With HISS, we obtain for ZnPt2In (No. 63) a unit-cell volume of 253.7 Å³, a number of atoms in the cell of 16 and a volume per atom of 15.86 Å³.
Calculations on Sr2NpPuO6 (No. 14) with r2SCAN+U yield a volume of the conventional unit cell of 316.6 Å³, a number of atoms in the cell of 20 and a volume per atom of 15.83 Å³.
Calculations on PtS (P42/m) with r²SCAN yield a unit-cell volume of 275.2 Å³, a number of formula units Z of 8 and a volume per atom of 17.20 Å³.
Calculations on Ni2CoCuIn8 (No. 89) with vdW-DF2 yield a unit-cell volume (Z = 1) of 265.8 Å³.
Calculations on tin dioxide (No. 227) with GGA-PBEsol yield a volume of the unit cell of 691.8 Å³ and a number of formula units Z of 8.
Calculations on hcp Pd (P63/mmc) with GGA-PBEsol yield a conventional cell volume of 29.32 Å³ and a number of atoms in the cell of 2.
With r²SCAN, we obtain for Ag8InGa4 (No. 12) a unit cell volume of 453.7 Å³ and a number of atoms in the cell of 26.
Calculations on rocksalt protactinium monocarbide with SevenNet-l3i5 (machine-learned potential) yield a cell volume V of 131.7 Å³, a number of formula units Z of 4 and a volume per atom of 16.46 Å³.
Calculations on Sc3BN (No. 63) with r²SCAN yield a unit-cell volume of 294.0 Å³ and a number of atoms in the cell of 20.
With MACE-MPA-0 (machine-learned potential), we obtain for KRhGeS4 (Imma) a cell volume of 617.1 Å³, a number of formula units Z of 4 and a volume per atom of 22.04 Å³.
Calculations on ordered Hf0.25Zr0.5Ti0.25N (No. 44) with PET-MAD-S 1.6 (machine-learned potential) yield a conventional cell volume (16 atoms) of 180.8 Å³.
Calculations on PdIrGe (No. 186) with HISS yield a unit cell volume of 88.75 Å³ and a number of formula units Z of 2.
Calculations on Sc3Ni2 (No. 139) with r²SCAN yield a unit cell volume (Z = 2) of 177.0 Å³ and a volume per atom of 17.70 Å³.
Calculations on CdPbGeO4 (No. 26) with SCAN+rVV10 yield a unit cell volume of 192.7 Å³ and a number of atoms in the cell of 14.
With r²SCAN, we obtain for Ba3BeN2O (No. 123) a conventional cell volume (7 atoms) of 144.8 Å³.
With PET-MAD-S 1.6 (machine-learned potential), we obtain for Li2CuAs (Cmcm) a cell volume V of 251.5 Å³, a number of atoms in the cell of 16 and a volume per atom of 15.72 Å³.
With r²SCAN, we obtain for Ca3Pd2Cu (No. 62) a volume of the conventional unit cell of 565.0 Å³ and a number of atoms in the cell of 24.
Calculations on Hf2SnBi3 (No. 115) with MACE-MPA-0 (machine-learned potential) yield a cell volume V (6 atoms) of 156.3 Å³.
With GFN1-xTB (tight binding), we obtain for 2H-gallium arsenide a unit cell volume (4 atoms) of 96.26 Å³ and a volume per atom of 24.06 Å³.
With GGA-PBEsol, we obtain for InYN2 (R3m) a unit-cell volume (hexagonal axes, 12 atoms) of 200.2 Å³.
Calculations on AlZr3Ti2 (No. 123) with EAM (force field) yield a unit-cell volume (6 atoms) of 123.2 Å³.
With PET-MAD-S 1.6 (machine-learned potential), we obtain for W2CrMoO12 (No. 38) a volume of the conventional unit cell of 446.7 Å³, a number of formula units Z of 2 and a volume per atom of 13.96 Å³.
With SevenNet-l3i5 (machine-learned potential), we obtain for Cd2Zn4SOTe4 (No. 5) a volume of the conventional unit cell of 630.8 Å³ and a number of formula units Z of 2.
Calculations on TiGeSi (No. 22) with PET-OMat-S (machine-learned potential) yield a cell volume (24 atoms) of 363.9 Å³.
Calculations on ZrInSe (P4/nmm) with LDA yield a volume of the unit cell (Z = 2) of 122.7 Å³.
Calculations on Ba2BiTaO6 (R-3) with r²SCAN yield a unit-cell volume (hexagonal axes, Z = 3) of 473.4 Å³.
With GGA-PBE, we obtain for Sc3Hf (No. 187) a conventional cell volume (4 atoms) of 95.96 Å³.
Calculations on ZnInAsTe (No. 160) with r2SCAN+rVV10 yield a cell volume (hexagonal axes, Z = 3) of 338.2 Å³.
With GGA-PBEsol, we obtain for Y2CuS4 (No. 139) a cell volume of 271.9 Å³ and a number of atoms in the cell of 14.
Calculations on Cu3Au-type MnPd3 with r²SCAN yield a cell volume V of 59.52 Å³ and a number of formula units Z of 1.
Calculations on Ga4AlN2As3 (Imm2) with r²SCAN yield a unit-cell volume of 346.2 Å³ and a number of atoms in the cell of 20.
With HSE06, we obtain for Mn2NiPt9 (No. 164) (remark: doubtful) a volume of the conventional unit cell (12 atoms) of 178.3 Å³.